Calculations on RbLiNpCl6 (rubidium lithium neptunium chloride) [P-31c] with r2SCAN+rVV10 yield an electron mass m* in the basal (ab) plane of 40 mₑ.
Calculations on Cl3FU [C2/m] with r2SCAN+rVV10 yield a 300 K effective density of valence-band states NV of 6.6e+20 cm^-3, a separation of the two highest valence bands in the VBM spin channel of 0.01 eV and an E_VBM − E_VBM(opposite spin) of 1.58 eV.
With r2SCAN, we obtain for Ca5Ga6 intermetallic [Cmmm] a free-carrier plasma energy without interband screening of 3.43 eV, a lowest of the three principal unscreened plasma energies of 2.10 eV, a lowest plasmon excitation energy of 12.34 eV, a plasmonic quality factor −ε1/ε2 at 633 nm of 0.24, an αs (opaque sample) of 47 % and a VLT (10 nm film) of 33 %.
With r2SCAN, we obtain for the (010) surface of CuTi(PO4)2 [P21/m] (ending in O over O and CuTiP2O4, from the bulk band edges) a surface ionization energy of 7.86 eV.
With PBEsol+DMFT, we obtain for Hf2CoSb (hafnium cobalt antimonide) [P2_1/m] a largest long-lived d-shell local moment in the paramagnetic state of 0.124 μB, a max. instantaneous d moment of 1.442 μB and a quasiparticle mass renormalisation of 1.119.
With HSE06, we obtain for SrHgAl2Br8 (strontium mercury aluminum bromide) [R-3] a calculated direct band gap of 4.00 eV, a calculated band-gap energy (incl. SOC) of 3.74 eV and a calculated direct band gap with SOC of 4.02 eV.
With r2SCAN+rVV10, we obtain for Sr3CaRh intermetallic [C222_1] an elastic tensor component C44 of 6.4 GPa, an elastic tensor component C55 of 12.0 GPa and an elastic tensor component C66 of 7.4 GPa.
With r2SCAN, we obtain for Cs6CdF8 [R-3] an electron DOS effective mass of 0.52 mₑ, a conduction band effective density of states Nc at 300 K of 9.3e+18 cm^-3, an energy separation between the two lowest conduction bands of 1.11 eV, a hole mass of 26 mₑ, a valence-band density-of-states effective mass of 21 mₑ and a 300 K effective density of valence-band states NV of 2.5e+21 cm^-3.
With r2SCAN, we obtain for B2Cu2O6Sr [I-42m] a main component Vzz of the EFG tensor at Sr of -0.37 ×10²¹ V/m², an EFG asymmetry (Sr) of 0.48, a Sr quadrupolar coupling magnitude of 2.70 MHz, a max. NQR freq. (Sr) of 0.441 MHz, a main component Vzz of the EFG tensor at Cu of -5.96 ×10²¹ V/m² and an EFG asymmetry (Cu) of 0.27.
Calculations on BaAg2CrS4 (barium silver chromium sulfide) [I-42m] with r2SCAN yield a Néel point of 21 K, a magnetic ordering temperature in the mean-field approximation of 28 K, an asymptotic Curie temperature of -22 K, a spin wave (SW) bandwidth WSW of 7.8 meV and a spin-wave velocity vsw (maximum) of 4.0 km s⁻¹.
With r2SCAN, we obtain for Sc2NbO5 (scandium niobium oxide) [Cmcm] (remark: the magnetic order is undecided) a maximum local magnetic moment of 0.43 μB, a saturation magnetization of 0.00 T and an E(lowest non-FM order) − E(FM) of -1 meV per magnetic atom.
Calculations on Na3Sr2PaSe6 (sodium strontium protactinium selenide) [C2/m] with r2SCAN+rVV10 shifted to the HSE06 gap yield a refractive index at 589 nm nearly normal to the ab plane of 2.35, a real part of the refractive index for E ∥ b at 589 nm of 2.40 and an index of refraction at 589 nm along a principal axis tilted 4° from a of 2.41.